Computed values

Compound  Symmetry  Method  Computed single-spin-channel band gap [eV]
CrCs2As2  Ibam, No. 72  DFT-HSE06  2.48